Simulation summary

- MgNi2Bi [P3, No. 143]: r²SCAN+rVV10 volume of the conventional unit cell 413.0 Å³, number of atoms in the cell 24, volume per atom 17.21 Å³